{"compound": "CuNiCr2O8", "space_group": "C2/m", "system": "(100) surface, ending in O over O and Cr", "method": "r²SCAN+U", "outer atoms move out from slab middle (O) [Å]": 0.06}